DFT results

## CaNb2Rh3 (P4/mmm)
r2SCAN meta-GGA results
energy above hull: 69 meV/atom
cohesive energy: 5.59 eV/atom
states at Fermi level: 1.09 per eV per atom
unenhanced Sommerfeld coefficient: 15.42 mJ/(mol K²)
density: 8.42 g/cm³

## Zr5N2 (C2/c)
r2SCAN meta-GGA results
energy above hull: 17 meV/atom
cohesive energy: 6.60 eV/atom
states at Fermi level: 0.58 per eV per atom
unenhanced Sommerfeld coefficient: 9.52 mJ/(mol K²)
density: 6.62 g/cm³

## TiCr2Al5 (I4/mmm)
r2SCAN meta-GGA results
energy above hull: 62 meV/atom
cohesive energy: 3.98 eV/atom
states at Fermi level: 0.45 per eV per atom
unenhanced Sommerfeld coefficient: 8.56 mJ/(mol K²)
density: 3.95 g/cm³

## PtInTe4 (C2/m)
r2SCAN+rVV10 results
energy above hull: 70 meV/atom
cohesive energy: 3.45 eV/atom
states at Fermi level: 0.38 per eV per atom
unenhanced Sommerfeld coefficient: 5.34 mJ/(mol K²)
density: 8.19 g/cm³
formation energy with spin-orbit coupling: -0.313 eV/atom

## HfZrRh (I4mm)
r2SCAN meta-GGA results
energy above hull: 14 meV/atom
cohesive energy: 6.45 eV/atom
states at Fermi level: 0.69 per eV per atom
unenhanced Sommerfeld coefficient: 4.86 mJ/(mol K²)
density: 10.9 g/cm³
formation energy with spin-orbit coupling: -0.623 eV/atom

## ScMnGa (Imma)
r2SCAN meta-GGA results
energy above hull: 35 meV/atom
cohesive energy: 3.82 eV/atom
states at Fermi level: 0.66 per eV per atom
unenhanced Sommerfeld coefficient: 4.68 mJ/(mol K²)
density: 5.48 g/cm³

## Zr13In3 (Amm2)
r2SCAN meta-GGA results
energy above hull: 86 meV/atom
cohesive energy: 5.21 eV/atom
states at Fermi level: 1.01 per eV per atom
unenhanced Sommerfeld coefficient: 38.2 mJ/(mol K²)
density: 6.96 g/cm³

## Ca2Au2In (P4/mbm)
r2SCAN meta-GGA results
energy above hull: 31 meV/atom
cohesive energy: 3.46 eV/atom
states at Fermi level: 0.54 per eV per atom
unenhanced Sommerfeld coefficient: 6.40 mJ/(mol K²)
density: 8.04 g/cm³
formation energy with spin-orbit coupling: -0.778 eV/atom

## Mn3Co (Immm)
r2SCAN meta-GGA results
energy above hull: 46 meV/atom
cohesive energy: 3.73 eV/atom
states at Fermi level: 0.49 per eV per atom
unenhanced Sommerfeld coefficient: 4.60 mJ/(mol K²)
density: 7.18 g/cm³

## TiVWMn (F-43m)
r2SCAN meta-GGA results
energy above hull: 126 meV/atom
cohesive energy: 5.15 eV/atom
states at Fermi level: 0.67 per eV per atom
unenhanced Sommerfeld coefficient: 6.32 mJ/(mol K²)
density: 10.02 g/cm³
formation energy with spin-orbit coupling: -0.006 eV/atom

## Zr2Ir4P3 (P-62m)
r2SCAN meta-GGA results
energy above hull: 0.0 meV/atom
cohesive energy: 6.61 eV/atom
states at Fermi level: 0.18 per eV per atom
unenhanced Sommerfeld coefficient: 3.78 mJ/(mol K²)
density: 12.68 g/cm³
formation energy with spin-orbit coupling: -1.026 eV/atom

## HfRh3H (Pm-3m)
r2SCAN meta-GGA results
energy above hull: 0.0 meV/atom
cohesive energy: 5.71 eV/atom
states at Fermi level: 0.43 per eV per atom
unenhanced Sommerfeld coefficient: 5.10 mJ/(mol K²)
density: 13.07 g/cm³
formation energy with spin-orbit coupling: -0.705 eV/atom

## NbRuGe (Pnma)
r2SCAN meta-GGA results
energy above hull: 12 meV/atom
cohesive energy: 6.00 eV/atom
states at Fermi level: 0.73 per eV per atom
unenhanced Sommerfeld coefficient: 5.16 mJ/(mol K²)
density: 9.54 g/cm³

## GaGe2Si (I-42d)
r2SCAN meta-GGA results
energy above hull: 103 meV/atom
cohesive energy: 3.71 eV/atom
states at Fermi level: 0.50 per eV per atom
unenhanced Sommerfeld coefficient: 4.76 mJ/(mol K²)
density: 4.54 g/cm³

## Te2Se (P63/mmc)
r2SCAN+rVV10 results
energy above hull: 121 meV/atom
cohesive energy: 2.47 eV/atom
states at Fermi level: 0.09 per eV per atom
unenhanced Sommerfeld coefficient: 0.63 mJ/(mol K²)
density: 6.51 g/cm³
formation energy with spin-orbit coupling: 0.103 eV/atom

## Ti2Ta2Nb5 (P-1)
r2SCAN meta-GGA results
energy above hull: 24 meV/atom
cohesive energy: 6.36 eV/atom
states at Fermi level: 1.44 per eV per atom
unenhanced Sommerfeld coefficient: 30.51 mJ/(mol K²)
density: 9.55 g/cm³
formation energy with spin-orbit coupling: 0.019 eV/atom